Simulation summary

Task: estimate the G0W0 from r2SCAN result for TaSiAs in P4/nmm.
Answer: lifetime of electrons at 2 eV by G0W0 12.5 fs, inelastic mean free path of electrons at 2 eV by G0W0 6.0 nm, inelastic mean free path of electrons at 5 eV by G0W0 1.3 nm, lifetime of holes at 2 eV by G0W0 13.0 fs and inelastic mean free path of holes at 2 eV by G0W0 6.8 nm

Q: What does G0W0 from r2SCAN give for PtSi2 in Fm-3m?
A: The lifetime of electrons at 2 eV by G0W0 is 10.4 fs, the inelastic mean free path of electrons at 2 eV by G0W0 is 7.8 nm, the inelastic mean free path of electrons at 5 eV by G0W0 is 2.9 nm, the lifetime of holes at 2 eV by G0W0 is 14.3 fs and the inelastic mean free path of holes at 2 eV by G0W0 is 12.1 nm.

Task: estimate the G0W0 from r2SCAN result for CdSrSb₂ in P4/nmm (remark: a lower bound).
Answer: lifetime of electrons at 2 eV by G0W0 32.9 fs and inelastic mean free path of electrons at 2 eV by G0W0 14.7 nm